Computed values

Rb2LiAuH4 in Fddd; r2SCAN; E_form -0.29 eV/atom
Hf3AlN in Cmcm, ruthenium atom occupying a hafnium lattice site (Ru_Hf) (15-fold site), 1 in 18; AM05 (remark: doubtful: it includes the strain energy of another functional's geometry); substitution energy 1.60 eV
CaRu2GeAs in I4mm, +1% biaxial strain in the (100) plane, other dimensions held; PET-OMat-S (machine-learned potential); E(ε) − E(0) 2.584 meV per atom; average in-plane stress (σxx + σyy)/2 (tensile > 0) 2.178 GPa
Si in place of Ga at the interface of Pd(001) on GaAs(001), 1.56×10¹⁴ per cm²; HSE06 (remark: a lone dopant may differ; an idealized interface; the same calculation in r2SCAN failed its lab check on Si and Ge); energy for Ga-site substitution in the GaAs interior with respect to the main interfacial site 1.89 eV; energy on the Ga site in the third GaAs atomic layer relative to the main interface site 0.91 eV; impurity energy on the Ga sublattice in the first atomic plane of GaAs, referenced to the principal interfacial site 0.00 eV
Sr2Zn2In in C2/c; r2SCAN; 450 nm reflectance 54 %; 550 nm reflectance 64 %; 633 nm reflectance 68 %; 650 nm reflectance 69 %
GdMgPd in P-62m; r2SCAN; hyperbolic window width 0.00 eV; ⟨ε2^inter⟩ (800–2500 nm) 40
CaUBr6 in C2/c; r2SCAN+rVV10; in-plane hole effective mass 15 mₑ; hole DOS effective mass 10 mₑ; hole effective density of states (Nv) at 300 K 8.3e+20 cm⁻³; energy separation to the next valence band of the same spin 0.00 eV; energy offset to the valence-band maximum of the other spin channel 1.47 eV
TiPd12In3 in P4/mmm; r2SCAN; average Bader volume per Ti atom 9.6 Å³; average Bader volume per Pd atom 16.4 Å³; average Bader volume per In atom 14.6 Å³
monoclinic Ga2S3; PBEsol; computed largest spacing between adjacent energy levels near the Fermi level 1.758 eV; computed occupied-unoccupied gap 1.758 eV; vs measured: band gap 2.8 eV
La2HgO2S2 in P4_2/nmc; r2SCAN; absolute value of eQV_zz/h at the oxygen nucleus 0.446 MHz; O NQR frequency ν_NQR (highest line) 0.131 MHz; electric field gradient Vzz at S -9.90 ×10²¹ V/m²; EFG asymmetry parameter η at the S site 0.52; absolute value of eQV_zz/h at the sulfur nucleus 16.6 MHz; S NQR frequency ν_NQR (highest line) 8.67 MHz
NbAuAl in P-6m2, on the lattice of HfAuAl; r2SCAN; min. optical phonon freq. at Γ (imag. as negative) 68.39 cm^-1
2H-AlN, complex formed by a scandium atom occupying an aluminum lattice site and a gallium atom occupying an aluminum lattice site (Sc_Al–Ga_Al); r2SCAN; lowest energy found relative to the nearest-neighbour configuration for defects 4.37 Å apart in charge state 0 -0.01 eV
Hf2Pd2InBi (110) surface in I-42d, Hf2Pd2InBi termination above Hf2Pd2InBi, from the bulk band edges; r2SCAN; surface electron affinity 3.98 eV
AlAg in P-6m2, 1 + 1 superlattice; r2SCAN; theoretical density 6.822 g/cm³; ⟨dNN⟩ 2.782 angstrom; lattice constant a 2.929 angstrom; lattice parameter c 4.419 angstrom; avg. distance from Al to its 12 NNs 2.855 angstrom; avg. distance from Ag to its 12 NNs 2.855 angstrom
Sr2Mg2SiGe in P4mm, neutral vacancy on the silicon sublattice (V_Si), 24-atom cell, from the pure elements; HSE06 (remark: doubtful: it includes the strain energy of another functional's geometry); E_f 2.50 eV
MnZr(BO3)2 in R-3, at 300 K; r2SCAN+U; cutoff frequency for 50% of the phonon heat transport 87 cm^-1; cutoff frequency for 90% of the phonon heat transport 211 cm^-1
SrScMg2In4 in R-3m; r2SCAN; maximum ρλ over the transport axes 29.5 ×10⁻¹⁶ Ω m²
MgHgCd2Se4 in I-42m; r2SCAN and r2SCAN+rVV10 (remark: signs depend on the cell's orientation); electronic contribution to the Pockels coefficient r63 -3.65 pm/V; electronic contribution to the Pockels coefficient r41 -3.62 pm/V
Sr3(BO3)P in P63/mmc, Li on Sr's site, site 4f at 1/3 2/3 0.6; r2SCAN with HSE06 band edges (remark: further charges may be stable); emission bandwidth at 300 K for electron capture by a center of charge 0 0.41 eV
ZrSeS on Mo0.75W0.25Se2; r2SCAN+rVV10 with HSE06 band edges (remark: this method failed a lab check: barrier for holes); VBM of Mo0.75W0.25Se2 relative to ZrSeS 0.664 eV
Sc3IrO6 in R-3; r2SCAN; bandgap pressure coefficient αP 10.0 meV/GPa; computed hydrostatic deformation potential of the gap (dE_g/dlnV) -1.97 eV; computed logarithmic volume derivative of the minimum direct bandgap -1.97 eV; bulk modulus (K) 197 GPa
Sr3Ga2Si3 in Cmcm; r2SCAN; DOS at the Fermi level 0.44 per eV per atom
Ti11B18C2 in R-3m; r2SCAN; G 256.2 GPa; Young's modulus of elasticity 578 GPa
La2RhPt in Amm2; r2SCAN; DOS at the Fermi level 0.51 per eV per atom
MgPd3Cu2 (10-10) surface in P-3m1, 11.1 Å film; r2SCAN+SOC (remark: doubtful: the k-mesh, or the interpolation on it, may be too coarse); WF 4.52 eV
trigonal Sb2Te(0001)/tetragonal FeGa3(111); r2SCAN+rVV10; shortest film–substrate distance 2.47 angstrom; interface dipole Δ 0.600 eV
CdZn4Se5 in R3m, interstitial H; DD-RSH-CAM; charge-state transition level (+/-) referenced to the VBM 1.79 eV; charge-state transition level (+/-) under the CBM 0.67 eV
Ca5Cu2Ga in I4/mcm; r2SCAN; imaginary part of the interband dielectric function at 0.5 eV 70; imaginary part of the interband dielectric function at 0.75 eV 43; imaginary part of the interband dielectric function at 1 eV 35; imaginary part of the interband dielectric function at 1.25 eV 28; imaginary part of the interband dielectric function at 1.5 eV 18; imaginary part of the interband dielectric function at 2 eV 11
AgAu3Zn2 in Cmmm; r2SCAN; occupation n_4d per Ag atom 9.9; barycentre of the filled part of the Ag 4d band referenced to the Fermi energy -4.74 eV; occupation n_5d per Au atom 9.8; barycentre of the filled part of the Au 5d band referenced to the Fermi energy -4.82 eV; occupation n_3d per Zn atom 10; barycentre of the filled part of the Zn 3d band referenced to the Fermi energy -7.79 eV
Li2B4O7 in I4_1cd; r2SCAN; computed Eg^dir 6.65 eV; vs measured: optical gap 7.3 eV (absorption edge)
CoMnO4 in Pmc2_1, at 300 K; r2SCAN+U+rVV10; cutoff frequency for 50% of the phonon heat transport 152 cm^-1; cutoff frequency for 90% of the phonon heat transport 295 cm^-1
Ba4P2S in Fd-3m; r2SCAN+rVV10; root-mean-square displacement of Ba along one axis at 0 K 0.044 angstrom; root-mean-square displacement of P along one axis at 0 K 0.061 angstrom; root-mean-square displacement of S along one axis at 0 K 0.064 angstrom